First-principles data

Crystal, Space group, System, lab value, Functional, Remark, Result
tetragonal Sr2RhTaO6, "I4/m, #87", free holes, -, HSE06 with spin–orbit coupling, -, maximum S²σ/τ at 300 K 22 ×10¹⁰ W/(m K² s); maximum S²σ/τ at 600 K 46 ×10¹⁰ W/(m K² s); maximum S²σ/τ at 900 K 62 ×10¹⁰ W/(m K² s)
trigonal AcScZn2Al2, "P-3m1, #164", -, -, DFT (r2SCAN), -, total magnetic moment per atom 0.06 μB/atom
tetragonal Ba2VO4, "I4/mmm, #139", -, -, DFT (r2SCAN), -, dominant hopping parameter t for the frontier d bands 0.233 eV; energy spread of the frontier d-orbital levels 0.32 eV; frontier d-electron bandwidth W 2.09 eV; dimension of the network formed by the dominant hoppings tij 2
Fr2NaMoCl6, Fm-3m, -, -, r2SCAN+U+rVV10, -, ΔEf -1.93 eV per atom
BaAlRuO6, P312, -, -, hybrid DFT (HSE06), -, theoretical E_gap 1.76 eV
In3GaP4, P-43m, at 300 K, -, DFT (r2SCAN), -, cubic anharmonic force as a percentage of the harmonic force at classical thermal displacements 17; percentage of the inverse lifetime of heat-carrying phonons due to four-phonon collisions 26; percent of lattice heat conduction due to interband phonon tunneling 0.00
monoclinic Rb2Pu2ZrSe6, "C2/m, #12", -, -, r2SCAN+rVV10, -, μ_0M_s 0.33 T
tetragonal RaCdSbF, "P4/nmm, #129", "V_Sb^0 center, calculated in a cell of 32 atoms", -, DFT (r2SCAN), -, mean radial displacement of the defect's first coordination shell (positive outward) -0.279 Å; maximum host-atom displacement 0.279 Å
trigonal TiV2N3, "P-3m1, #164", "double counting: following, bands: r2scan, kelvin: 600", -, r2SCAN+DMFT at 600 K, -, magnetic-ion contribution to the states at the poorer edge of the DMFT gap (0 if there is no gap or a wide band sets it) 0.00 %
cubic Sr6PaO8, "Fm-3m, #225", -, -, DFT (r2SCAN), -, theoretical Eg^dir 0.26 eV; theoretical energy gap including spin-orbit interaction 0.17 eV
orthorhombic SrP6N12H4, "Fmm2, #42", -, -, r2SCAN with spin–orbit coupling, -, spin-orbit-induced spin splitting in the valence band 0.00 meV; conduction band spin-splitting energy 0.00 meV
monoclinic CaLaAgTe3, "P2_1/m, #11", "vanadium on the Ca site, in the growth limit that most favours this defect", -, r2SCAN+rVV10 with HSE06 band edges, further charges may be stable, defect formation energy at the valence band maximum (q = +2) 0.77 eV; defect formation energy at the valence band maximum (q = +1) 0.35 eV; defect formation energy at the valence band maximum (q = 0) 0.52 eV
TiNbSbO6, P-1, holes, -, r2SCAN with spin–orbit coupling, -, "S (300 K, doping 1e+18 cm⁻³) 593 μV K⁻¹; S (300 K, doping 1e+19 cm⁻³) 395 μV K⁻¹; S (300 K, doping 1e+20 cm⁻³) 203 μV K⁻¹; S (300 K, doping 1e+21 cm⁻³) 55 μV K⁻¹"
orthorhombic Sc5Ir6Al, "Immm, #71", -, -, DFT (r2SCAN), -, reflectance trough wavelength 400 nm; reflectivity at the dip 31 %
rhombohedral BaTiO3, "R3m, #160", Cr_i center, -, DD-RSH-CAM, -, ε(2+/3+) − Ev 2.08 eV; Ec − ε(2+/3+) 3.14 eV
trigonal PbCdSnS3, "P3m1, #156", -0.75% (0001) biaxial strain, -, hybrid DFT (HSE06), -, unit-cell parameter a 4.041 Å; c 10.00 Å; crystal density 6.274 g cm⁻³; mean nearest-neighbor separation 2.832 Å; minimum distance from S to its nearest neighbors 2.745 Å; longest center-to-vertex distance in the S coordination polyhedron 2.974 Å
tetragonal Zr2FePt9, "P4/mmm, #123", "Fe_Pt^0 center (site 4 of 4), calculated in a cell of 24 atoms", -, DFT-PBEsol, not the ground state, mean radial displacement of the defect's first coordination shell (positive outward) -0.035 Å; maximum host-atom displacement 0.097 Å
orthorhombic CsK2Bi, "Immm, #71", -, -, DFT (r2SCAN), -, average volume per atom 42.4 Å3/atom
triclinic C7H9ClN4O4S, "P-1, #2", -, -, r2SCAN+rVV10, -, stiffness coefficient c45 -2.5 GPa; stiffness coefficient c46 -3.5 GPa; stiffness coefficient c56 0.0 GPa
rhombohedral MgHg4S4Se, "R3m, #160", +1.6% (0001) biaxial strain, -, DFT (r2SCAN), -, lowest Γ-point phonon frequency excluding acoustic modes (imaginary reported as negative) 18.79 cm^-1
BaTiOF4, Pbcm, electrons, -, HSE06 with spin–orbit coupling, -, maximum S²σ/τ at 300 K 13 ×10¹⁰ W/(m K² s); maximum S²σ/τ at 600 K 14 ×10¹⁰ W/(m K² s); maximum S²σ/τ at 900 K 13 ×10¹⁰ W/(m K² s)
rhombohedral W7Mo, "R-3m, #166", "V_W^0 center (site 2 of 3), molybdenum-rich, 32 atoms/cell", -, DFT (r2SCAN), doubtful, defect formation energy 3.46 eV
brannerite-type CuV2O6, "C2/m, #12", -, -, DFT (r2SCAN), -, electric field gradient Vzz at Cu 14.5 ×10²¹ V/m²; EFG asymmetry parameter η at the Cu site 0.42; absolute value of eQV_zz/h at the copper nucleus 77.0 MHz; highest-frequency Cu NQR line 39.6 MHz; electric field gradient Vzz at V 4.89 ×10²¹ V/m²; EFG asymmetry parameter η at the V site 0.41
monoclinic TiAu9, "C2/m, #12", -, -, DFT (r2SCAN), -, average volume per atom 17.3 Å3/atom
monoclinic BaAg2GeSe2S2, "C2, #5", -, -, r2SCAN+rVV10, -, density of states effective mass for electrons 0.55 m_0; Nc at 300 K 1e+19 cm⁻³; energy difference between the first and second conduction bands 1.51 eV; hole eff. mass 0.43 m_0; hole DOS mass mdh 0.44 m_0; effective DOS Nv (T = 300 K) 7.2e+18 cm⁻³
tetragonal BiIn2Te4, "I4/m, #87", -, -, hybrid DFT (HSE06), -, theoretical Eg^dir 1.27 eV
rhombohedral K3Au3Bi2, "R-3m, #166", -, -, r2SCAN with spin–orbit coupling, -, spin-orbit-induced spin splitting in the valence band 0.00 meV; valence-band spin-splitting strength αv 0.00 eV Å; conduction band spin-splitting energy 0.00 meV; k-linear conduction-band spin-splitting coefficient 0.00 eV Å
rock-salt YS, Fm-3m, -, "band gap 0 eV (a metal, no gap)", DFT (LDA), -, theoretical E_gap 0.00 eV
tetragonal Ca2Ni3AlP4, "P-4m2, #115", -, -, DFT (r2SCAN), -, "resistivity × MFP, worst axis 50.4 ×10⁻¹⁶ Ω m²"
LaMn2Ir3, P6/mmm, -, -, DFT (r2SCAN), -, Fermi-level density of states g(EF) in the presence of SOC 0.52 per eV per atom; SOC-corrected cohesive energy 5.46 eV per atom
orthorhombic SrZrO3(101)/cubic Si(100) heterostructure, -, -, -, r2SCAN+rVV10 with HSE06 band edges, -, hole barrier from SrZrO3 into Si -3.43 eV; electron barrier from Si into SrZrO3 0.76 eV
trigonal Ba3MnTi2O8, "P-3m1, #164", -, -, r2SCAN+U, -, ΔEf -3.13 eV per atom